First-principles data

Within r2SCAN, the (10-11) surface of LaScGa2Al2 (P-3m1) (ending in half a plane of Sc over Ga) is found to have a surface energy per unit area of 1.17 J m-2. Within r2SCAN, the (100) surface of alpha-TeO2 (P41212) is found to have a surface energy per unit area of 0.46 J m-2. Within r2SCAN, the (110) face of tetragonal magnesium molybdenum silicide (MgMo₂Si₂) (P4/mbm, #127) (half a layer of Mg termination above Mo) is found to have a surface energy per unit area of 2.28 J m-2. Within r2SCAN, the (01-12) face of rhombohedral ordered Hf₀.₇₅Zr₂.₂₅O (R32, #155) is found to have a surface energy per unit area of 2.08 J m-2. Within r2SCAN, the (20-1) face of monoclinic lanthanum platinum germanide (La₂PtGe) (P2₁/m, #11) is found to have a surface energy per unit area of 0.90 J m-2. Within r2SCAN, the (20-21) surface of Fe6Si2B (P-62m) is found to have a surface energy per unit area of 2.26 J m-2. Within r2SCAN, the (001) surface of Ba2Ti3O8 (P4bm) is found to have a surface energy per unit area of 0.83 J m-2. The (001) face of tetragonal cesium tantalum oxide (Cs₈Ta₆O₁₉) (I4/m, #87) was studied in r2SCAN, where its surface energy per unit area equals 0.33 J m-2. The (110) face of tetragonal BaAgCuTiSe₄ (I-4, #82) was studied in r2SCAN, where its surface energy per unit area equals 0.36 J m-2. The (10-2) face of monoclinic Sn₃SbSe₆ (P2₁/m, #11) was studied in r²SCAN+rVV10, where its surface energy per unit area equals 0.26 J m-2. Within r²SCAN+rVV10, the (0001) face of hexagonal vanadium molybdenum selenide (VMo₃Se₈) (P-6m2, #187) is found to have a surface energy per unit area of 0.18 J m-2. Within r2SCAN, the (102) face of orthorhombic Ca₂PF (Pmmn, #59) is found to have a surface energy per unit area of 0.74 J m-2. Within r2SCAN, the (213) surface of FePt (I41/amd) is found to have a surface energy per unit area of 1.89 J m-2. Within r²SCAN+SOC, the (10-11) surface of Au4InGa2 (R-3m) (7.3 Å film) (remark: doubtful: it includes the strain energy of another functional's geometry) is found to have a surface energy per unit area of 0.65 J m-2. The (102) surface of WFe4B2P (I4/mcm) was studied in r2SCAN, where its surface energy per unit area equals 2.08 J m-2. The (110) face of cubic Ti₄CN₃ (Pm-3m, #221) (half a layer of Ti₂N₂ termination above Ti₂CN) was studied in r2SCAN, where its surface energy per unit area equals 2.37 J m-2. The (221) surface of Pt3Al (Pm-3m) was studied in r2SCAN, where its surface energy per unit area equals 1.97 J m-2. The (11-22) surface of Sc2Co3Si (P63/mmc) (no spin) was studied in PBEsol, where its surface energy per unit area equals 2.28 J m-2. The (11-21) face of hexagonal HoCuIn intermetallic (P-62m, #189) was studied in r2SCAN, where its surface energy per unit area equals 1.22 J m-2. The (100) face of triclinic yttrium bismuth nickel oxide (Y₆Bi₁₇NiO₃₆) (P1, #1) was studied in r2SCAN, where its surface energy per unit area equals 0.41 J m-2. Within r²SCAN+rVV10, the (001) surface of Ag3SiSe4 (I-42m) (ending in half a plane of Ag over 2 Se) is found to have a surface energy per unit area of 0.40 J m-2. Within r2SCAN, the (010) surface of GaAlSi2C2N2 (Pm) is found to have a surface energy per unit area of 2.73 J m-2. The (101) face of tetragonal In₂GeTe₄ (I-4, #82) was studied in r²SCAN+rVV10, where its surface energy per unit area equals 0.26 J m-2. Within r2SCAN, the (30-1) surface of Fe7Ni3 (C2/m) is found to have a surface energy per unit area of 2.31 J m-2.